r2SCAN meta-GGA predicts that LaSmSiO5 in C2/m has a unit cell volume of 441.3 Å³ and a number of formula units Z of 4. r2SCAN meta-GGA gives orthorhombic TaNbGe in Pnma, #62 a conventional cell volume of 204.2 Å³, a number of formula units Z of 4 and a volume per atom of 17.02 Å³. GGA-PBEsol gives monoclinic Y$_2$CuS in P2$_1$/m, #11 a unit cell volume of 166.1 Å³, a number of formula units Z of 2 and a volume per atom of 20.76 Å³. GGA-PBEsol predicts that hexagonal calcium hydride chloride in P6$_3$/mmc, #194 has a unit-cell volume of 98.64 Å³ and a number of formula units Z of 2. vdW-DF3-opt2 gives rhombohedral Rb$_3$NbSe$_3$Te in R3m, #160 a unit cell volume (hexagonal axes) of 866.2 Å³, a number of formula units Z of 3 and a volume per atom of 36.09 Å³. PET-OMat-S+D3(BJ) (machine-learned potential) gives monoclinic Ca$_2$Mn$_3$O$_8$ in C2/m, #12 (remark: not the ground state) a unit cell volume of 306.5 Å³ and a number of formula units Z of 2. r2SCAN meta-GGA predicts that tetragonal Ti$_4$CoPd$_3$ in P4/mmm, #123 has a volume of the conventional unit cell of 119.4 Å³ and a number of atoms in the cell of 8. LAK predicts that LiLuNiSi in F-43m has a cell volume V (16 atoms) of 232.3 Å³. MACE-MPA-0+D3(BJ) (machine-learned potential) gives cubic Al$_4$AsP$_3$ in P-43m, #215 a volume of the conventional unit cell of 165.8 Å³, a number of formula units Z of 1 and a volume per atom of 20.73 Å³. SG4 predicts that cubic LiVRuSi in F-43m, #216 has a unit cell volume (16 atoms) of 194.8 Å³ and a volume per atom of 12.17 Å³. r2SCAN meta-GGA predicts that orthorhombic Hf$_3$Sn in Cmcm, #63 has a cell volume V of 342.0 Å³, a number of atoms in the cell of 16 and a volume per atom of 21.38 Å³. HSE06 hybrid DFT predicts that monoclinic CaRu$_2$Ga$_5$ in C2/m, #12 has a cell volume (16 atoms) of 277.4 Å³.